Computed values

Formula; Space group; System; Theory; Remark; Result
Cl8 H2 I1 K1; #2; -; r2SCAN+rVV10 shifted to the HSE06 gap; -; "refractive index at 589 nm for light polarized at 24° to b 2.22; principal refractive index at 589 nm (16° from a) 2.24; n (E ∥ c, λ = 589 nm) 2.43"
Ga1 Mg1; #88; -; DFT-r2SCAN; -; "ρ 4.12 g/cc; E_hull (compound itself excluded from the hull) 8 meV per atom; cohesion energy 2.44 eV per atom; density of states at the Fermi level 0.31 per eV per atom"
cubic K2LiAlF6; Fm-3m; -; DFT-r2SCAN; -; "mean net atomic charge of K from Bader analysis 0.89 e; mean net atomic charge of Li from Bader analysis 0.93 e; mean net atomic charge of Al from Bader analysis 2.63 e; mean net atomic charge of F from Bader analysis -0.89 e"
chalcopyrite BeSnN₂; -; -; DFT-HSE06; -; "calculated smallest direct gap 2.47 eV; calculated band gap with SOC 2.46 eV"
Cu3 F2 O2; #14; -; DFT-HSE06; -; calculated smallest direct gap 3.70 eV
Fe1 I1 Na1 O6; #149; -; DFT-r2SCAN; -; "cohesion energy 3.65 eV per atom; ρ 4.45 g/cc; energy of formation including the spin-orbit interaction -0.969 eV per atom"
As4 Hf3 Ni1 Pd3; #6; -; DFT-r2SCAN; -; "average volume of hafnium atoms by Bader partitioning 13.7 Å³; average volume of nickel atoms by Bader partitioning 12.9 Å³; average volume of palladium atoms by Bader partitioning 18.0 Å³; average volume of arsenic atoms by Bader partitioning 20.9 Å³"
Fe1 Sb1 Tc1 Ti1; #216; -; r2SCAN with spin–orbit coupling; -; r2SCAN gap with SOC 0.49 eV
In1 Mg2 Sn2; #127; -; DFT-r2SCAN; -; "zz component of the Mg electric-field-gradient tensor in its principal axis system 0.55 ×10²¹ V/m²; η of the EFG at Mg 0.16; magnitude of the Mg quadrupole coupling constant 2.65 MHz; max. NQR freq. (Mg) 0.790 MHz; zz component of the In electric-field-gradient tensor in its principal axis system -5.69 ×10²¹ V/m²; η of the EFG at In 0.00"
Co2 Ga2 Sr1 (1 0 0); #139; 4.1 Å film; r2SCAN+SOC; -; "density of states N(E) averaged over approximately E_F ± 0.2 eV 0.563 states/eV per atom; maximum local spin moment 1.766 μB; maximum on-site orbital magnetic moment (absolute value) 0.087 μB"
Al1 Ge6 Si1 Ti4; #119; -; DFT-r2SCAN; -; mean interband ε″ (800–2500 nm) 34
RbK2UBr6; R3; -; r2SCAN+U; -; "energy above the ground-state hull 35 meV per atom; ρ 3.53 g/cc"
Fr2 Pd3 Te4 (1 1 0); #69; 6.0 Å film; MS0; -; VBM depth below vacuum 3.3 eV
Ba1 Pb3 Te4; #65; -; r2SCAN+rVV10; -; "calculated smallest direct gap 1.34 eV; calculated band gap with SOC 0.34 eV"
Se2 Sr1 Te1; #6; substitutional As impurity at the Se site (AsSe), site 2c at -0.01 0.25 0.65; r2SCAN+rVV10 with HSE06 band edges; -; "(0/-1) thermodynamic transition level above the valence band edge 0.07 eV; (0/-1) thermodynamic transition level below the conduction band edge 0.87 eV"
LuNbN2; P63/mmc; neutral Lu vacancy, 32-atom cell, from the pure elements; PET-MAD-S 1.6 (machine-learned potential); -; defect formation energy 4.5 eV
amorphous Si–Zr–B–O (25.3 at.% Si, 5.7 at.% Zr, 2.7 at.% B and 66.2 at.% O); -; -; r2SCAN+rVV10; "a learned potential made the glass; the cells have voids; this method failed its lab check; its conductivities tend to be low"; κ_AF at 600 K 0.893 W/m·K
film of Co₂MnSn (111) on Ac₂O₃ (0001); -; -; r2SCAN+rVV10; -; "minimum interfacial distance 1.84 angstrom; interface dipole 1.67 eV"
Cl1 Gd1 O4 Se1; #12; -; r2SCAN shifted to the HSE06 gap; -; "refractive index along the b axis at 589 nm 1.76; n (E ∥ c, λ = 589 nm) 1.85; RI (589 nm, ⊥ bc plane) 1.88"
Cl8 Ga2 Pa1 Tl1; #10; -; DFT-HSE06; -; "calculated smallest direct gap 2.15 eV; calculated band gap with SOC 1.97 eV; calculated lowest direct energy gap with spin–orbit effects 1.98 eV"
Au6 Cu2 Ge1; #12; -; DFT-r2SCAN; -; "ħω_p (intraband, unscreened) 5.89 eV; smallest eigenvalue of the unscreened plasma frequency tensor 5.43 eV; LSPR quality factor −ε′/ε″ (λ = 633 nm) 1.1; opaque-surface solar absorptance α_sol 25 %; visible transmittance T_vis at a film thickness of 10 nm 33 %; width of the hyperbolic region 0.00 eV"
Ba6N3ClF2; P-3m1; -; DFT-HSE06; -; calculated VBM–CBM gap 1.9 eV
MgInAlTe4; I-4; face: (1 1 2); a learned potential, on slabs that it relaxed and DFT didn't; -; "mean surface energy γ of the equilibrium morphology (slabs relaxed by ML force field, not by DFT) 0.58 J/m^2; relative area of the predominant {hkl} family on the equilibrium crystal shape (ECS), from MLIP-optimized slabs without DFT reoptimization 38 %; flatness of the Wulff construction from slabs optimized with a machine-learned interatomic potential and not with DFT 1; elongation of the Wulff construction from slabs optimized with a machine learning interatomic potential but not with DFT 1.04; ECS sphericity from MLFF-relaxed slabs without DFT relaxation 0.962; area fraction of {112} facets in the Wulff shape (MLIP-relaxed slabs, no DFT relaxation) 0.00 %"
As1 Cu1 Li2; #194; -; HSE06 with spin–orbit coupling; -; "Seebeck coefficient S (undoped, DOS scattering, 300 K) -14 μV/K; Seebeck coefficient S (undoped, DOS scattering, 600 K) -40 μV/K; Seebeck coefficient S (undoped, DOS scattering, 900 K) -42 μV/K"
rock-salt PrN; -; -; DFT-HSE06; -; "high-frequency dielectric constant 11.8; RI 3.43; optical anisotropy Δn 0.000; R (below E_g) 0.301; electronic polarizability α_e 6.63 Å³ per formula unit"
Co1 Sn8; #189; -; DFT-r2SCAN; -; bulk elastic modulus 50 GPa
KSi3As3; Pmn21; -; DFT-HSE06; -; calculated VBM–CBM gap 1.5 eV
F6 Pb1 Zn1 (101̄0); #148; 7.6 Å film; sX-LDA; -; calculated VBM–CBM gap 2.3 eV
Cu1 In1 Sn1; #166; neutral Cu vacancy defect (VCu), 24-atom cell, from the pure elements; r2SCAN+rVV10+SOC; doubtful: it includes the strain energy of another functional's geometry; defect formation energy 0.4 eV
Gd1 Ir1 Ru1 Si2; #119; -; DFT-r2SCAN; -; "zz component of the Si electric-field-gradient tensor in its principal axis system 1.36 ×10²¹ V/m²; η of the EFG at Si 0.53"
α-SnO; -; Ga-Ga pair (GaSn–GaSn); DFT-r2SCAN; -; "metastable (+2/+1) thermodynamic transition level above the valence band edge 0.31 eV; metastable (-1/-2) thermodynamic transition level above the valence band edge 0.30 eV"
CrSe2; P-3m1; -; r2SCAN+rVV10; -; "Cr magnetic moment 2.65 μB; Se magnetic moment -0.22 μB"